DFT results

formula	symmetry	system	method	remark	result	experiment
Mg2Ag3Al	#63	-	r2SCAN meta-GGA	-	σ_abs/V for a small spherical nanoparticle in water at λ = 400–700 nm 12 μm²/μm³; σ_abs/V for a small spherical nanoparticle in water at λ = 700–1350 nm 5.2 μm²/μm³	-
SmFe3(BO3)4	R32	-	r²SCAN+U and HSE06	-	optical permittivity ε_opt 3.86; vibrational part of the static dielectric constant 14.4; index of refraction 1.97; double refraction 0.083; below-gap reflectance 0.106; high-frequency polarizability α_∞ 23.6 Å³ per formula unit	-
Zr8RhPd3	#123	-	r2SCAN meta-GGA	-	elastic stiffness C11 206 GPa; elastic stiffness C12 97.5 GPa; elastic stiffness C13 108 GPa; elastic stiffness C33 160 GPa; elastic stiffness C44 61.3 GPa; elastic stiffness C66 46.7 GPa	-
hexagonal TiB2 (10-12)/B3 AlSb (110) interface	-	-	r²SCAN+rVV10	-	shortest interatomic distance across the interface 2.09 Å; interfacial dipole energy -1.08 eV	-
Mg3CdZn2S6	#8	-	sX-LDA	-	calculated largest E_g near the Fermi energy 2.903 eV; calculated E_LUMO − E_HOMO 2.903 eV	-
K3CeBi2S6	#12	-	r²SCAN+rVV10	-	absolute value of the spin moment μ_S at the Ce site (SOC included) 0.99 Bohr magnetons; total m_s (with SOC) 0.99 μB per formula unit	-
Ac3Tc2O10	C2/m	-	r²SCAN shifted to the HSE06 gap	-	index of refraction at 23° to the a-axis for a wavelength of 589 nm 2.42; 589 nm refractive index for polarization 50° off the c-axis 2.66; refractive index n at 21° from [010] (λ = 589 nm) 2.70	-
Ru5Pt	P-62m	-	DFT (PBEsol)	-	lowest zone-centre optic mode frequency (negative when imaginary) 154.6 cm^-1; basal-plane resistivity due to electron-phonon scattering at 300 K 23.13 μΩ cm; phonon resistivity ρ_ph parallel to c at T = 300 K 9.731 μΩ cm; electron-phonon coupling constant λ 0.352; electron mean free path λ (300 K) 6.784 nm	-
CdCo2Br6	#12	-	r²SCAN+U+rVV10	-	nearest-neighbour Co–Br distance 2.40 Å; nearest-neighbour Cd–Br distance 2.70 Å	-
RbNa2AuO2	#58	-	r2SCAN meta-GGA	-	mean Bader basin volume V_Bader of Rb 25.8 Å3; mean Bader basin volume V_Bader of Na 9.2 Å3; mean Bader basin volume V_Bader of Au 31.4 Å3; mean Bader basin volume V_Bader of O 18.6 Å3	-
YGaGe	#156	-	r2SCAN meta-GGA	-	bare intraband plasma frequency ħω_p 2.38 eV; smallest principal Drude plasma energy ħω_p 2.14 eV; energy of the lowest plasmon mode 14.90 eV; opaque-surface solar absorptance α_sol 47 %; T_vis of a 10 nm film 25 %; width of the hyperbolic region 0.00 eV	-
BaCdO2	#152	-	PBEsol0	-	lowest zone-centre optic mode frequency (negative when imaginary) 24.93 cm^-1	-
Na3Ga(HPO4)(PO4)(OH)	C2/m	-	HSE06 hybrid DFT	-	calculated direct band gap 6.11 eV; calculated band gap with SOC 6.09 eV	-
LaYSb2	R-3m	-	r²SCAN+rVV10	-	shear modulus 36.3 GPa; Young's modulus of elasticity 90.8 GPa; Poisson coefficient 0.25; density 6.09 g/cm3; bulk modulus B 61.2 GPa; universal anisotropy index A^U 1.3	-
V2RhPt3	#25	-	r2SCAN meta-GGA	-	nearest-neighbour V–Rh distance 2.64 Å; nearest-neighbour Rh–Pt distance 2.66 Å; nearest-neighbour V–Pt distance 2.68 Å	-
Sc3BiSb2	#15	-	r²SCAN+rVV10	-	reflectivity (450 nm) 45 %; reflectivity (550 nm) 45 %; reflectivity (633 nm) 45 %; reflectivity (650 nm) 46 %	-
SrCuZrS3	#63	-	HSE06 hybrid DFT	-	calculated bandgap 0.00 eV	-
ordered Mg0.5Hg0.5O	#166	missing oxygen atom	r²SCAN with HSE06 band edges	further charges may be stable	ZPL position for electron capture by a center of charge +1 1.80 eV; structural relaxation energy after a defect of charge +1 captures an electron 0.42 eV; average phonon energy ⟨ħω⟩ for electron trapping at a defect of charge +1 46 meV; S (Huang–Rhys, lower bound) for e⁻ capture at q = +1 9.1; classical barrier height E_b for radiationless electron capture at defect charge +1 1.15 eV; PL peak position for radiative electron capture by the +1 charge state 1.39 eV	-
Lu2Si2O7	#12	600 K	r2SCAN meta-GGA	-	lattice thermal conductivity (κ_l) along [100] 5.2 W/m·K; b-axis lattice thermal conductivity 3.4 W/m·K; c-axis lattice thermal conductivity 4.4 W/m·K	-
Tl2AgVCl6	#12	-	r²SCAN+U+rVV10 shifted to the HSE06 gap	-	calculated absorption edge offset above E_g 0.11 eV; direct-transition absorption onset at α = 10 × 10⁴ cm⁻¹ 4.17 eV; direct contribution to the absorption coefficient at 589 nm 0.00 per μm; theoretical maximum power conversion efficiency of a 0.5 μm thick solar cell from direct absorption 5.1 %	-
PbZnTe2	#156	-	HSE06 hybrid DFT	-	calculated bandgap 1.11 eV	-
(1 1 0) Cr3Si4 surface	#139	terminated by Cr3Si4 over Cr3Si4	r2SCAN meta-GGA	-	outward relaxation of surface Si atoms relative to the slab center 0.08 Å	-
CaCr2O4	Pnma	-	r²SCAN+U	-	energy above hull (E_hull) 0.0 meV/atom; density 4.82 g/cm3	density = 4.87 g/cm³ (β)
BaSrZnWO6	#216	-	r2SCAN meta-GGA	-	avg. Bader charge (Ba) 1.60 e; avg. Bader charge (Sr) 1.66 e; avg. Bader charge (Zn) 1.41 e; avg. Bader charge (W) 3.10 e; avg. Bader charge (O) -1.29 e	-
Mg11Au4In9	#65	-	r2SCAN meta-GGA	-	resistivity × MFP, worst axis 16.8 ×10⁻¹⁶ Ω m²	-
YbCuGa3	C2/m	-	r2SCAN meta-GGA	-	partial DOS of Yb 5d states at E_F per eV and Yb atom 0.37; partial DOS of Yb 4f states at E_F per eV and Yb atom 1.04; partial DOS of Cu 3d states at E_F per eV and Cu atom 0.087; partial DOS of Ga 4s states at E_F per eV and Ga atom 0.044; partial DOS of Ga 4p states at E_F per eV and Ga atom 0.24	-
WSi2O6	#15	-	r²SCAN+U	-	Curie point temperature 11 K; T_ord (mean field) 25 K; Curie-Weiss temperature θ_CW 25 K; spin-wave bandwidth 12 meV; magnon stiffness constant D 11 meV Å²; exchange constant A 0.08 pJ/m	-
Ba3N2	#164	-	r²SCAN+rVV10	-	nearest-neighbour Ba–N distance 2.60 Å	-
CaYPd4Ga2	P-6m2	-	r2SCAN meta-GGA	-	Ga 4p electron count per atom (filled states) 2.3; gallium 4p band centre (filled states only, Fermi level at zero) -2.99 eV	-
KZn2BO3Cl2	#155	(0001) biaxial strain, ε = -0.75%	HSE06 hybrid DFT	-	ε_zz (z normal to the (0001) plane) 0.940 %	-
Sr(ClO3)2	#43	-	r2SCAN meta-GGA	-	average volume per atom 15.1 A^3/atom	-
Cu2Ni2TeO6	#12	-	HSE06 hybrid DFT	doubtful: it includes the strain energy of another functional's geometry	E_f -0.87 eV atom⁻¹	-